| formula | theory | quasiparticle renormalization factor Z at the CBM |
|---|---|---|
| 3R-CuLaO2 | GW (G0W0 from r2SCAN) | 0.80 |